- Cu2MgSiSe2S2 [C2]: r2SCAN strongest Raman line 305 cm-1, strongest Raman line percent of area 28, strongest Raman line efficiency 1600 ×10⁻⁹ per cm per sr, total Raman efficiency 5500 ×10⁻⁹ per cm per sr, mean electronic permittivity 6.59
- Al4CON2 [I-42m]: r2SCAN strongest Raman line 478 cm-1, strongest Raman line percent of area 57, strongest Raman line efficiency 180 ×10⁻⁹ per cm per sr, total Raman efficiency 320 ×10⁻⁹ per cm per sr, mean electronic permittivity 4.62